Crystal & Symmetry & Theory & Remark & Result & experiment \\
\hline
Ag$_2$BaSiTe$_3$S & Cm, monoclinic & r²SCAN+rVV10 & - & formation energy relative to the convex hull 59 meV atom⁻¹; cohesive energy 3.70 eV atom⁻¹; density 5.61 g cm⁻³; spin-orbit-corrected formation energy per atom -0.697 eV atom⁻¹ & - \\
Cs2Na2CeSe4 & C2/m & r²SCAN+rVV10 & - & formation energy relative to the convex hull 32 meV atom⁻¹; cohesive energy 3.66 eV atom⁻¹; density 4.42 g cm⁻³ & - \\
C13H8ClCuN5O & P21/m & r²SCAN+rVV10 & - & formation energy relative to the convex hull 219 meV atom⁻¹; cohesive energy 5.30 eV atom⁻¹; density 1.99 g cm⁻³ & - \\
AgYSrTe$_3$ & Cmcm, orthorhombic & r²SCAN+rVV10 & - & formation energy relative to the convex hull 11 meV atom⁻¹; cohesive energy 4.25 eV atom⁻¹; density 6.04 g cm⁻³; spin-orbit-corrected formation energy per atom -1.412 eV atom⁻¹ & - \\
Mg$_4$FrSb$_3$ & P4/mmm, tetragonal & r²SCAN+rVV10 & - & formation energy relative to the convex hull 0.0 meV atom⁻¹; density 4.43 g cm⁻³; spin-orbit-corrected formation energy per atom -0.621 eV atom⁻¹ & - \\
C$_3$H$_3$O$_2$N$_4$I & P-1, triclinic & r²SCAN+rVV10 & - & formation energy relative to the convex hull 571 meV atom⁻¹; cohesive energy 4.28 eV atom⁻¹; density 2.60 g cm⁻³; spin-orbit-corrected formation energy per atom 0.068 eV atom⁻¹ & - \\
UAsSe$_4$ & P2/m, monoclinic & r²SCAN+rVV10 & - & formation energy relative to the convex hull 104 meV atom⁻¹; cohesive energy 4.05 eV atom⁻¹; density 6.32 g cm⁻³; spin-orbit-corrected formation energy per atom -0.760 eV atom⁻¹ & - \\
Pb$_3$K$_2$Br$_8$ & C2/m, monoclinic & r²SCAN+rVV10 & - & formation energy relative to the convex hull 51 meV atom⁻¹; cohesive energy 3.08 eV atom⁻¹; density 4.43 g cm⁻³; spin-orbit-corrected formation energy per atom -1.243 eV atom⁻¹ & - \\
MnMg$_3$Se$_4$ & P-43m, cubic & r²SCAN+rVV10 & - & formation energy relative to the convex hull 33 meV atom⁻¹; cohesive energy 3.77 eV atom⁻¹; density 3.57 g cm⁻³ & - \\
C$_{17}$H$_{16}$N$_2$O & P1, triclinic & r²SCAN+rVV10 & - & formation energy relative to the convex hull 194 meV atom⁻¹; cohesive energy 5.07 eV atom⁻¹; density 1.41 g cm⁻³ & - \\
TiAl$_4$La$_4$SrO$_{15}$ & Cmmm, orthorhombic & r2SCAN & - & formation energy relative to the convex hull 9 meV atom⁻¹; cohesive energy 6.74 eV atom⁻¹; density 6.23 g cm⁻³ & - \\
In$_6$PoO$_{12}$ & R-3, rhombohedral & r2SCAN & - & formation energy relative to the convex hull 30 meV atom⁻¹; cohesive energy 4.27 eV atom⁻¹; density 7.51 g cm⁻³; spin-orbit-corrected formation energy per atom -1.566 eV atom⁻¹ & - \\
UPbTl$_2$Se$_4$ & P2/m, monoclinic & r²SCAN+rVV10 & - & formation energy relative to the convex hull 0.0 meV atom⁻¹; cohesive energy 4.02 eV atom⁻¹; density 8.06 g cm⁻³ & - \\
GaPO$_4$·H$_2$O & C2/c, monoclinic & r2SCAN & - & formation energy relative to the convex hull 0.0 meV atom⁻¹; cohesive energy 4.69 eV atom⁻¹; density 3.63 g cm⁻³ & - \\
Bi3Ga5O12 & Ia-3d & r2SCAN & - & formation energy relative to the convex hull 25 meV atom⁻¹; cohesive energy 4.54 eV atom⁻¹; density 7.88 g cm⁻³; spin-orbit-corrected formation energy per atom -1.701 eV atom⁻¹ & - \\
Er$_2$SiO$_4$Se & Pbcm, orthorhombic & r2SCAN & 4f levels left out & formation energy relative to the convex hull 2 meV atom⁻¹; density 7.70 g cm⁻³ & density = 7.562 g/cm³ (X-ray density) \\
AuRbSe$_2$ & P4/mbm, tetragonal & r²SCAN+rVV10 & - & formation energy relative to the convex hull 0.0 meV atom⁻¹; cohesive energy 3.20 eV atom⁻¹; density 6.34 g cm⁻³; spin-orbit-corrected formation energy per atom -0.698 eV atom⁻¹ & - \\
Ag2Si2O5 & Pbcn & r2SCAN & - & formation energy relative to the convex hull 40 meV atom⁻¹; cohesive energy 5.28 eV atom⁻¹; density 4.62 g cm⁻³ & - \\
TiAmSiO$_5$ & Cc, monoclinic & r²SCAN+U & - & formation energy relative to the convex hull 0.0 meV atom⁻¹; density 6.81 g cm⁻³; spin-orbit-corrected formation energy per atom -3.291 eV atom⁻¹ & - \\
PaPb$_2$Ag$_3$Se$_6$ & C2/m, monoclinic & r²SCAN+rVV10 & - & formation energy relative to the convex hull 5 meV atom⁻¹; cohesive energy 3.94 eV atom⁻¹; density 8.05 g cm⁻³; spin-orbit-corrected formation energy per atom -0.677 eV atom⁻¹ & - \\
IrScFeO$_6$ & P-31c, trigonal & r²SCAN+U & - & formation energy relative to the convex hull 99 meV atom⁻¹; density 6.61 g cm⁻³; spin-orbit-corrected formation energy per atom -1.840 eV atom⁻¹ & - \\
Mg3Fe2O5 & P-1 & r²SCAN+U & - & formation energy relative to the convex hull 16 meV atom⁻¹; density 4.54 g cm⁻³ & - \\
monoclinic strontium carbide & - & r2SCAN & - & formation energy relative to the convex hull 7 meV atom⁻¹; cohesive energy 5.82 eV atom⁻¹; density 3.21 g cm⁻³ & SrC2 (I4/mmm): density = 3.19 g/cm³ (pycnometry) \\
NbOIBr2 & C2 & r²SCAN+rVV10 & - & formation energy relative to the convex hull 0.0 meV atom⁻¹; cohesive energy 4.26 eV atom⁻¹; density 4.75 g cm⁻³; spin-orbit-corrected formation energy per atom -1.447 eV atom⁻¹ & - \\